First-principles data

Calculations on a (10-11)-oriented B6As surface (space group R-3m) (terminated by As over B, from the bulk band edges) with r2SCAN yield a surface ionization potential of 6.75 eV.

With TPSS, we obtain for Mg6GeO8 (space group Fm-3m) an E_f of -2.63 eV/atom.

Calculations on CsHP2O6 (space group P-1) with r2SCAN yield an absolute value of the nuclear quadrupole coupling constant of hydrogen of 0.113 MHz and a maximum hydrogen nuclear quadrupole resonance (NQR) frequency of 0.089 MHz.

Calculations on Zn4Au8Sc (space group I4/mmm) with r2SCAN yield an E_f of -0.31 eV/atom.